First-principles data

r2SCAN meta-GGA predicts that Ce2IrPdGe4 (space group Amm2) has a cell volume of 327.5 Å³, a number of formula units Z of 2 and a volume per atom of 20.47 Å³.